Cr2AgS4 (#227), parallel (FM) spin order by DFT-r2SCAN => total magnetic moment per atom 0.74 μB/atom
Ti8MnPd3 (P4/mmm) by DFT-r2SCAN => total magnetic moment per atom 0.00 μB/atom
Fe3CoPdMn (P3m1), at 5 GPa by DFT-PBEsol => total magnetic moment per atom 1.91 μB/atom
Th5AsP4 (#71) by DFT-r2SCAN => total magnetic moment per atom 0.00 μB/atom